First-principles data

SnSe₂ (stannic selenide) (Fd3̄m) (temperature: 900, bands: hse06, carriers: holes, doping: 19) was studied in AMSET without the carriers' screening of phonons (r²SCAN's bands fitted to HSE06's, with spin-orbit coupling), where its hole mobility at 900 K (AMSET) equals 3 cm² V⁻¹ s⁻¹, its μ_h (AMSET, 900 K, second-best axis) equals 3 cm² V⁻¹ s⁻¹, its fraction of hole scattering due to polar phonons in the pure crystal at 900 K equals 89 %, its polar optical phonon scattering rate of holes in the pure crystal at 900 K equals 412.5 per ps, its hole mobility at p = 10¹⁹ cm⁻³ and 900 K (AMSET) equals 3 cm² V⁻¹ s⁻¹ and its AMSET electrical conductivity at 900 K for a hole concentration of 10¹⁹ cm⁻³ equals 5 S/cm.